Sc5Pd6In (space group Immm) | r²SCAN | mean atomic volume: 17.8 Å³ per atom
In2BP3O12 (space group P6_3/m), structure relaxed at the r²SCAN level | G0W0@HSE06 | calculated minimum direct band gap: 7.99 eV
Ga3Al5As4Sb4 (space group R3m) | GGA-PBEsol | c44: 29.50 GPa | Poisson's ratio νH in the Hill approximation: 0.269 | empirically predicted hardness HV: 4.897 GPa | speed of sound (longitudinal, polycrystalline): 4.756 km s⁻¹ | polycrystalline shear wave velocity: 2.672 km s⁻¹ | Debye temperature ΘD from the average sound velocity: 299.4 K
amorphous Ta78Y22 oxide | r²SCAN+rVV10 (remark: a learned potential made the glass; this method failed its lab check; its conductivities tend to be low) | Allen–Feldman (AF) thermal conductivity at room temperature: 0.773 W m⁻¹ K⁻¹ | 300 K thermal diffusivity: 0.327 mm²/s
Hf4PdZn (space group Cmmm) | r²SCAN | color coordinate L*: 77 | CIELAB a*: 2 | CIE b*: -2 | C*ab: 3
Y8P3NTe4 (space group R-3m) | r²SCAN | ħω_p (intraband, unscreened): 3.00 eV | smallest eigenvalue of the unscreened plasma frequency tensor: 1.79 eV | lowest bulk plasmon energy: 16.09 eV | fraction of incident sunlight absorbed by an opaque specimen: 64 % | luminous transmittance T_lum for a 10 nm thin film: 50 % | width of the photon-energy range with hyperbolic dispersion: 0.00 eV
In2Se3 (space group P-3m1) | r²SCAN+SOC | band gap Eg including spin-orbit coupling (r2SCAN): 0.30 eV; vs observed: In2Se3 (α): band gap 1.35 eV
In3AlO6 (space group R-3), free carriers (electrons) | r²SCAN+SOC | Seebeck coefficient at 900 K and a carrier concentration of 1e+18 cm⁻³: -459 μV K⁻¹ | Seebeck coefficient at 900 K and a carrier concentration of 1e+19 cm⁻³: -266 μV K⁻¹ | Seebeck coefficient at 900 K and a carrier concentration of 1e+20 cm⁻³: -103 μV K⁻¹